Calculations on CaNiPdSi₂ [I4̄m2] with r2SCAN yield an ε_2 at 3 eV excluding the intraband (Drude) term of 10 and an ε_2 at 5 eV excluding the intraband (Drude) term of 6.3.
Calculations on ScAsO3 [C2/c] with HSE06 yield a calculated smallest valence-to-conduction band separation at the same k-point of 5.04 eV and a calculated energy gap including spin-orbit interaction of 5.04 eV.
Calculations on BLa₂Pd₆Sb [R3̄m] with r2SCAN yield an ε_2 at 0.5 eV excluding the intraband (Drude) term of 56, an ε_2 at 0.75 eV excluding the intraband (Drude) term of 30, an ε_2 at 1 eV excluding the intraband (Drude) term of 29, an ε_2 at 1.25 eV excluding the intraband (Drude) term of 26, an ε_2 at 1.5 eV excluding the intraband (Drude) term of 18 and an ε_2 at 2 eV excluding the intraband (Drude) term of 17.
Calculations on melt-quenched amorphous Hf-Ti-O (cation ratio Hf:Ti = 52:48) with r²SCAN+rVV10 (remark: a learned potential made the glass) yield a high-frequency dielectric constant of 5.00 and a total static dielectric constant of 26.3.
Calculations on DySe₄U [C2/m] with HSE06 (remark: 4f levels left out) yield a calculated smallest valence-to-conduction band separation at the same k-point of 1.74 eV.
With r2SCAN, we obtain for BaGa₄Rh [Pmma] a 4p-projected electron count per Ga site in the occupied bands of 2.2 and a centre of gravity of the occupied Ga 4p states with respect to the Fermi energy of -3.18 eV.
With r²SCAN+rVV10 with HSE06 band edges, we obtain for Ni on Hg's site in cinnabar (HgS) [P3221] (in the growth that favours it most) a charge-state +4 formation energy (E_F at the VB maximum) of 0.67 eV, a charge-state +3 formation energy (E_F at the VB maximum) of 0.34 eV, a charge-state +1 formation energy (E_F at the VB maximum) of 0.55 eV, a charge-state 0 formation energy (E_F at the VB maximum) of 0.92 eV, a charge-state -1 formation energy (E_F at the VB maximum) of 2.61 eV and a charge-state -2 formation energy (E_F at the VB maximum) of 5.14 eV.
With r2SCAN, we obtain for niobium subcarbide [Pnma] a volume of 14.1 A^3/atom.
Calculations on PdRuTe₄ [P2₁/c] with r2SCAN yield a ⟨ε_2^inter⟩ (800–2500 nm) of 19.
Calculations on Al₄MgY₅ [P4/mmm] with r2SCAN yield an avg. Bader vol. (Y) of 18.7 Å^3, an avg. Bader vol. (Mg) of 25.3 Å^3 and an avg. Bader vol. (Al) of 30.7 Å^3.
Calculations on Al₂₀Cr₂Zr [Fd3̄m] with r2SCAN yield a volume of 15.7 A^3/atom.
Calculations on Ba₂O₅Sb₂ [P2₁/c] with r2SCAN yield an elastic constant C11 of 124 GPa, an elastic constant C12 of 41.8 GPa, an elastic constant C13 of 19.9 GPa, an elastic constant C22 of 133 GPa, an elastic constant C23 of 34.8 GPa and an elastic constant C33 of 67.4 GPa.
Calculations on CoS₃Y [Pnma] with r2SCAN yield an average electron effective mass of 1.10 m_e.
With r²SCAN+U, we obtain for Ca₂MnO₈Ta₂ [C2/c] a one-dimensional rms displacement of Ca atoms at 0 K of 0.050 Å, a one-dimensional rms displacement of Mn atoms at 0 K of 0.047 Å, a one-dimensional rms displacement of Ta atoms at 0 K of 0.029 Å and a one-dimensional rms displacement of O atoms at 0 K of 0.058 Å.
With HSE06, we obtain for CuNb₂OS₅ [P1] a volume of 21.6 A^3/atom.
With r2SCAN, we obtain for MnSn [P6₃/mmc] a local magnetic moment on Mn of 3.61 Bohr magnetons and a local magnetic moment on Sn of -0.22 Bohr magnetons.